Computed values

Crystal & Symmetry & System & Theory & First-shell Pd bond distance (max.) [Å] & ε$_{zz}$ (z normal to the (001) plane) [%] \\
\hline
Sr$_{2}$Pd$_{2}$Al & Fdd2, #43 & -1% biaxial strain in the (001) plane & r2SCAN meta-GGA & 2.557 & 0.949 \\